Calculated properties

Compound; Symmetry; Functional; Result
SnCrSe2; R-3m, no. 166; DFT (r2SCAN); "E_above_hull 81 meV per atom; cohesive energy E_c 3.50 eV atom⁻¹; DOS at the Fermi level 0.32 per eV per atom; γ_band 3.00 mJ/(mol K²); theoretical density 5.73 g cm⁻³; formation energy with SOC -0.552 eV atom⁻¹"
Hf4CuInN2; P-6m2; DFT (r2SCAN); "E_above_hull 89 meV per atom; cohesive energy E_c 6.19 eV atom⁻¹; DOS at the Fermi level 0.40 per eV per atom; γ_band 7.52 mJ/(mol K²); theoretical density 12.07 g cm⁻³; formation energy with SOC -1.030 eV atom⁻¹"
CuCaSr2Ba; P4/mmm, no. 123; DFT (r2SCAN); "E_above_hull 97 meV per atom; cohesive energy E_c 2.27 eV atom⁻¹; DOS at the Fermi level 0.83 per eV per atom; γ_band 9.80 mJ/(mol K²); theoretical density 2.93 g cm⁻³"
MnAgTe2; P1, no. 1; r²SCAN+rVV10; "E_above_hull 70 meV per atom; cohesive energy E_c 3.17 eV atom⁻¹; DOS at the Fermi level 0.27 per eV per atom; γ_band 2.56 mJ/(mol K²); theoretical density 6.49 g cm⁻³; formation energy with SOC -0.252 eV atom⁻¹"
In2Pt9Ni; P4/mmm, no. 123; DFT (r2SCAN); "E_above_hull 22 meV per atom; cohesive energy E_c 5.35 eV atom⁻¹; DOS at the Fermi level 0.82 per eV per atom; γ_band 23.3 mJ/(mol K²); theoretical density 18.13 g cm⁻³; formation energy with SOC -0.272 eV atom⁻¹"
AlMgSc2; Fm-3m, no. 225; DFT (r2SCAN); "E_above_hull 0.0 meV per atom; cohesive energy E_c 3.64 eV atom⁻¹; DOS at the Fermi level 0.61 per eV per atom; γ_band 5.76 mJ/(mol K²); theoretical density 2.82 g cm⁻³"
W2MoAl8; C2/m; DFT (r2SCAN); "E_above_hull 0.0 meV per atom; cohesive energy E_c 4.83 eV atom⁻¹; DOS at the Fermi level 0.05 per eV per atom; γ_band 1.3 mJ/(mol K²); theoretical density 6.88 g cm⁻³; formation energy with SOC -0.246 eV atom⁻¹"
Ir2FeCr; Pmmm, no. 47; DFT (r2SCAN); "E_above_hull 0.0 meV per atom; cohesive energy E_c 5.83 eV atom⁻¹; DOS at the Fermi level 0.47 per eV per atom; γ_band 4.40 mJ/(mol K²); theoretical density 15.3 g cm⁻³; formation energy with SOC -0.237 eV atom⁻¹"